First-principles data

We ran r2SCAN on SrCa3Pb2 (space group Pmc21) and found that its hull distance is 5 meV/atom, its cohesive energy (E_coh) is 3.01 eV/atom, its mass per unit volume is 5.03 g/cm^3 and its formation energy per atom including spin-orbit coupling is -0.750 eV/atom.
We ran r2SCAN on Cd4B6O13 (space group I-43m, #217) and found that its hull distance is 24 meV/atom, its cohesive energy (E_coh) is 5.56 eV/atom and its mass per unit volume is 5.04 g/cm^3.
When Mg3Mn2O8 (space group Cmce, #64) is calculated with r2SCAN+U, the hull distance is 205 meV/atom and the mass per unit volume is 3.68 g/cm^3.
When infinite-layer CaCuO2 is calculated with r2SCAN+U, the hull distance is 13 meV/atom and the mass per unit volume is 4.82 g/cm^3.
When NpO2 (neptunium dioxide) (space group Fm-3m, #225) is calculated with r2SCAN, the hull distance is 0.0 meV/atom, the cohesive energy (E_coh) is 7.04 eV/atom, the mass per unit volume is 11.17 g/cm^3 and the formation energy per atom including spin-orbit coupling is -3.683 eV/atom. In experiments on it, the density is 11.1 g/cm³ (fluorite) and the formation enthalpy is -1074 kJ/mol, or -3.71 eV/atom (fluorite, 298 K, combustion calorimetry).
We ran r2SCAN on GdYS3 (space group Pnma, #62) and found that its hull distance is 5 meV/atom, its cohesive energy (E_coh) is 5.78 eV/atom and its mass per unit volume is 5.18 g/cm^3.
We ran r2SCAN on Hg6TiP4Cl7 (space group Pa-3, #205) and found that its hull distance is 0.0 meV/atom, its cohesive energy (E_coh) is 2.48 eV/atom, its mass per unit volume is 6.46 g/cm^3 and its formation energy per atom including spin-orbit coupling is -0.816 eV/atom.
When C16H18O2 (space group P21/c, #14) is calculated with r2SCAN+rVV10, the hull distance is 164 meV/atom, the cohesive energy (E_coh) is 4.89 eV/atom and the mass per unit volume is 1.32 g/cm^3.
When CsRbMn2Br6 (space group C2/c, #15) is calculated with r2SCAN+U+rVV10, the hull distance is 101 meV/atom and the mass per unit volume is 3.52 g/cm^3.
We ran r2SCAN+rVV10 on NaBeInF4 (space group P21/m, #11) and found that its hull distance is 45 meV/atom, its cohesive energy (E_coh) is 4.50 eV/atom and its mass per unit volume is 3.71 g/cm^3.
When NaAuNpTe3 (space group Cmcm, #63) is calculated with r2SCAN+rVV10, the hull distance is 41 meV/atom, the cohesive energy (E_coh) is 3.77 eV/atom, the mass per unit volume is 7.86 g/cm^3 and the formation energy per atom including spin-orbit coupling is -0.865 eV/atom.
We ran r2SCAN+rVV10 on ZrI2 (zirconium diiodide) (space group P-1, #2) and found that its hull distance is 59 meV/atom, its cohesive energy (E_coh) is 3.95 eV/atom, its mass per unit volume is 5.54 g/cm^3 and its formation energy per atom including spin-orbit coupling is -0.973 eV/atom. Experiment gives ZrI2 (phase not stated) a formation enthalpy of -259 kJ/mol (298 K).
When Na2Zn(PO4)(OH) (space group P21/c, #14) is calculated with r2SCAN, the hull distance is 0.0 meV/atom, the cohesive energy (E_coh) is 4.44 eV/atom and the mass per unit volume is 3.16 g/cm^3.
We ran r2SCAN on Nd2As4O9 (space group P-1, #2) (remark: 4f levels left out) and found that its hull distance is 1 meV/atom and its mass per unit volume is 5.10 g/cm^3.
When C5H4MgN2O5 (space group P21, #4) is calculated with r2SCAN+rVV10, the hull distance is 123 meV/atom, the cohesive energy (E_coh) is 5.27 eV/atom and the mass per unit volume is 1.97 g/cm^3.
We ran r2SCAN+U on Ca2CuF6 (space group P42/mnm, #136) and found that its hull distance is 95 meV/atom and its mass per unit volume is 3.36 g/cm^3.
We ran r2SCAN+U on Zn4Mn5Te3O18 (space group C2/c) and found that its hull distance is 24 meV/atom, its mass per unit volume is 5.64 g/cm^3 and its formation energy per atom including spin-orbit coupling is -1.673 eV/atom.
When Ca2AgCoN2 (space group Pmmm, #47) is calculated with r2SCAN, the hull distance is 130 meV/atom, the cohesive energy (E_coh) is 4.11 eV/atom and the mass per unit volume is 4.72 g/cm^3.
When La2NpO6 (space group C2/m, #12) is calculated with r2SCAN+U, the hull distance is 28 meV/atom and the mass per unit volume is 7.82 g/cm^3.
We ran r2SCAN+U on NiV2(NH3)2O6 (space group Pnma, #62) and found that its hull distance is 22 meV/atom and its mass per unit volume is 2.59 g/cm^3.
When TlSrPuBr6 (space group P-31c) is calculated with r2SCAN+rVV10, the hull distance is 65 meV/atom, the cohesive energy (E_coh) is 3.71 eV/atom, the mass per unit volume is 4.92 g/cm^3 and the formation energy per atom including spin-orbit coupling is -1.801 eV/atom.
We ran r2SCAN+rVV10 on Cs2PbCeSe4 (space group P2/m, #10) and found that its hull distance is 11 meV/atom, its cohesive energy (E_coh) is 3.95 eV/atom, its mass per unit volume is 5.62 g/cm^3 and its formation energy per atom including spin-orbit coupling is -1.452 eV/atom.
We ran r2SCAN on AgPtF6 (space group C2/c, #15) and found that its hull distance is 8 meV/atom, its cohesive energy (E_coh) is 3.20 eV/atom, its mass per unit volume is 6.41 g/cm^3 and its formation energy per atom including spin-orbit coupling is -1.492 eV/atom.
When Rb3Pr2PmS6 (space group C2/m, #12) is calculated with r2SCAN+rVV10 (remark: 4f levels left out), the hull distance is 1 meV/atom and the mass per unit volume is 4.14 g/cm^3.